First-principles data

Formula  Symmetry  Functional  Remark  Result
ordered Mg0.5Hg0.5Te  I-42d, no. 122  r²SCAN and r²SCAN+rVV10  signs depend on the cell's orientation  EO coefficient r63 -11.9 pm/V; EO coefficient r41 -8.52 pm/V
SrBr2·6H2O  P321, no. 150  r²SCAN and r²SCAN+rVV10  signs depend on the cell's orientation  EO coefficient r11 -0.79 pm/V; EO coefficient r41 -0.64 pm/V
Mg2S3Zn  Cc, no. 9  r2SCAN meta-GGA  signs depend on the cell's orientation  EO coefficient r33 0.70 pm/V; EO coefficient r62 0.41 pm/V; EO coefficient r21 0.39 pm/V; EO coefficient r11 -0.38 pm/V; EO coefficient r42 -0.33 pm/V; EO coefficient r23 -0.31 pm/V
Cu2F2SSeSr2  P4mm, no. 99  r2SCAN meta-GGA  signs depend on the cell's orientation  EO coefficient r51 0.79 pm/V; EO coefficient r33 0.25 pm/V; EO coefficient r13 -0.23 pm/V
O12P2STaY  Cc, no. 9  r2SCAN meta-GGA  signs depend on the cell's orientation  EO coefficient r51 -0.56 pm/V; EO coefficient r31 -0.29 pm/V; EO coefficient r53 -0.25 pm/V; EO coefficient r62 -0.01 pm/V